Crystal & Symmetry & Functional & Result \\
\hline
Cu2Zn3 & Imma & r²SCAN & energy above the convex hull 70 meV/atom; cohesive energy E_c 2.49 eV per atom; DOS at the Fermi level 0.24 per eV per atom; unenhanced Sommerfeld coefficient γ 2.80 mJ/(mol K²); ρ 7.88 g/cc \\
CoNiGe4 & R-3m & r²SCAN & energy above the convex hull 47 meV/atom; cohesive energy E_c 4.23 eV per atom; DOS at the Fermi level 0.26 per eV per atom; unenhanced Sommerfeld coefficient γ 3.66 mJ/(mol K²); ρ 7.60 g/cc \\
Ta4Co4Ir5 & I4/m & r²SCAN & energy above the convex hull 31 meV/atom; cohesive energy E_c 7.08 eV per atom; DOS at the Fermi level 0.28 per eV per atom; unenhanced Sommerfeld coefficient γ 8.6 mJ/(mol K²); ρ 17.05 g/cc; formation energy with SOC -0.443 eV per atom \\
Hf4AuGeC2 & P-6m2 & r²SCAN & energy above the convex hull 57 meV/atom; cohesive energy E_c 6.84 eV per atom; DOS at the Fermi level 0.41 per eV per atom; unenhanced Sommerfeld coefficient γ 7.68 mJ/(mol K²); ρ 12.98 g/cc; formation energy with SOC -0.852 eV per atom \\